First-principles data

Formula & Symmetry & Functional & Result \\
\hline
indium aluminum nitride In$_2$AlN$_3$ & Imm2, no. 44 & r²SCAN+rVV10 & shear modulus 74 GPa; Young's modulus 193 GPa \\
Ba2Ag5Al5 & Amm2 & DFT (r2SCAN) & shear modulus 34.5 GPa; Young's modulus 87.2 GPa; Poisson ratio 0.27; density 5.94 g/cm³; hydrostatic bulk modulus 61.9 GPa; universal anisotropy index 0.24 \\
tantalum selenide Ta$_2$Se$_3$ & P2$_1$/m, no. 11 & r²SCAN+rVV10 & shear modulus 52 GPa; Young's modulus 130 GPa \\
InZr3F15 & R-3c & DFT (r2SCAN) & shear modulus 50.9 GPa; Young's modulus 130 GPa; Poisson ratio 0.28; density 4.73 g/cm³; hydrostatic bulk modulus 98.1 GPa; universal anisotropy index 3.4 \\
KTlTe & Pnma & r²SCAN+rVV10 & shear modulus 5 GPa; Young's modulus 13 GPa \\
PdN$_2$F$_3$ & C2/m, no. 12 & r²SCAN+rVV10 & shear modulus 11.0 GPa; Young's modulus 28.4 GPa; Poisson ratio 0.30; density 3.67 g/cm³; hydrostatic bulk modulus 17.5 GPa; universal anisotropy index 5.8 \\
InSb$_2$Te & P4/mmm, no. 123 & r²SCAN+rVV10 & shear modulus 25.4 GPa; Young's modulus 66.3 GPa; Poisson ratio 0.31; density 6.91 g/cm³; hydrostatic bulk modulus 56.8 GPa; universal anisotropy index 2.1 \\
CaZr(AsO4)2 & I-4m2 & DFT (r2SCAN) & shear modulus 66.1 GPa; Young's modulus 173 GPa; Poisson ratio 0.31; density 4.58 g/cm³; hydrostatic bulk modulus 143 GPa; universal anisotropy index 1.7 \\
Ti-Ta-W-Ru compound TiTa$_3$W$_9$Ru$_2$ & I4mm, no. 107 & DFT (r2SCAN) & shear modulus 131 GPa; Young's modulus 342 GPa \\
pseudo-hollandite TlCr$_5$S$_8$ & - & DFT (r2SCAN) & shear modulus 38.7 GPa; Young's modulus 96.5 GPa; Poisson ratio 0.25; density 4.61 g/cm³; hydrostatic bulk modulus 61.3 GPa; universal anisotropy index 0.46 \\
CaAg6Ge2 & P4/mmm & DFT (r2SCAN) & shear modulus 25.1 GPa; Young's modulus 68.5 GPa; Poisson ratio 0.36; density 8.05 g/cm³; hydrostatic bulk modulus 81.4 GPa; universal anisotropy index 1.0 \\
strontium iron tungsten oxide Sr$_5$Fe$_4$WO$_{15}$ & C2/m, no. 12 & r²SCAN+U & shear modulus 86.1 GPa; Young's modulus 219 GPa; Poisson ratio 0.27; density 6.03 g/cm³; hydrostatic bulk modulus 162 GPa; universal anisotropy index 0.27 \\
titanium molybdenum telluride TiMo$_2$Te$_4$ & C2/m, no. 12 & r²SCAN+rVV10 & shear modulus 45 GPa; Young's modulus 111 GPa \\
zirconium rhodium oxide Zr$_3$RhO & Cmcm, no. 63 & DFT (r2SCAN) & shear modulus 75.7 GPa; Young's modulus 197 GPa; Poisson ratio 0.30; density 7.76 g/cm³; hydrostatic bulk modulus 167 GPa; universal anisotropy index 0.17 \\
Na-Sn compound Na$_5$Sn$_2$ & R$\bar{3}$m, no. 166 & DFT (r2SCAN) & shear modulus 12 GPa; Young's modulus 29 GPa \\
BaFeAl3 & Pm-3m & DFT (r2SCAN) & shear modulus 54.6 GPa; Young's modulus 124 GPa; Poisson ratio 0.14; density 4.31 g/cm³; hydrostatic bulk modulus 56.6 GPa; universal anisotropy index 0.73 \\
RhNbO4 & P2/c & DFT (r2SCAN) & shear modulus 74.6 GPa; Young's modulus 202 GPa; Poisson ratio 0.35; density 6.53 g/cm³; hydrostatic bulk modulus 219 GPa; universal anisotropy index 1.4 \\
Ca-Au-Al compound Ca$_3$Au$_4$Al$_7$ & C2/m, no. 12 & DFT (r2SCAN) & shear modulus 42.5 GPa; Young's modulus 109 GPa; Poisson ratio 0.29; density 6.69 g/cm³; hydrostatic bulk modulus 85.0 GPa; universal anisotropy index 0.44 \\
La$_4$As$_2$PS & P2/m, no. 10 & r²SCAN+rVV10 & shear modulus 46.1 GPa; Young's modulus 115 GPa; Poisson ratio 0.25; density 5.71 g/cm³; hydrostatic bulk modulus 77.3 GPa; universal anisotropy index 0.96 \\
La-Pt-Ga compound La$_8$PtGa$_2$ & C2/m, no. 12 & DFT (r2SCAN) & shear modulus 14.8 GPa; Young's modulus 39.6 GPa; Poisson ratio 0.34; density 7.10 g/cm³; hydrostatic bulk modulus 39.1 GPa; universal anisotropy index 1.2 \\
Mn-Ni-Pt compound Mn$_2$Ni$_3$Pt$_2$ & C2/m, no. 12 & DFT (r2SCAN) & shear modulus 79.5 GPa; Young's modulus 208 GPa; Poisson ratio 0.31; density 12.4 g/cm³; hydrostatic bulk modulus 179 GPa; universal anisotropy index 0.89 \\
Zr4ZnO2 & Cmcm & DFT (r2SCAN) & shear modulus 79 GPa; Young's modulus 205 GPa \\
Mn$_2$SbAs & P$\bar{6}$m2, no. 187 & DFT (r2SCAN) & shear modulus 33.8 GPa; Young's modulus 84.8 GPa; Poisson ratio 0.25; density 6.49 g/cm³; hydrostatic bulk modulus 56.1 GPa; universal anisotropy index 0.45 \\
yttrium titanium silicide YTiSi & P4/nmm, no. 129 & DFT (r2SCAN) & shear modulus 61 GPa; Young's modulus 150 GPa \\